DFT results

Q: What does r²SCAN give for NiMnV₆ [Pm3̄]?
A: The mean spins with what they induce (V) is 0.34 μB and the mean spins with what they induce (Mn) is 1.97 μB.

Task: estimate the r²SCAN result for SrAg₂TlF₈ [P2/m].
Answer: mean spins with what they induce (Ag) 0.50 μB